DFT results

tetragonal Zn₂NaRbP₂ (P4mm, No. 99) by GGA-PBEsol → electron effective mass m* 0.11 m0
AuF3 (R-3c) by r²SCAN → electron effective mass m* 0.74 m0
hexagonal Bi₂CN₂O₂ (P6₃/mmc, No. 194) by r²SCAN (remark: doubtful) → electron effective mass m* 0.66 m0
monoclinic VSrHTeO₆ (P2₁/c, No. 14) by r²SCAN → electron effective mass m* 4.60 m0
monoclinic BiRb₂SbO₄ (C2, No. 5) by DFT-LDA → electron effective mass m* 0.79 m0
triclinic Sb₄Ta₂O₁₁ (P1̄, No. 2) by AK13 (remark: doubtful) → electron effective mass m* 1.47 m0
tetragonal Al₅PSb₄ (I4̄, No. 82) by EV93 (remark: doubtful) → electron effective mass m* 0.35 m0
trigonal CuBaIO₆ (P312, No. 149) by r²SCAN → electron effective mass m* 10.00 m0
triclinic C₁₆H₁₃ClO₃S (P1̄, No. 2) by r²SCAN+rVV10 → electron effective mass m* 10.00 m0
tetragonal Li₄Rb₄SeSTe₂ (I4mm, No. 107) by mTASK → electron effective mass m* 0.51 m0
KCu2H3S2O10 (C2/m) by r²SCAN → electron effective mass m* 38.00 m0
orthorhombic VSnF₅ (Immm, No. 71) by r²SCAN+U → electron effective mass m* 42.00 m0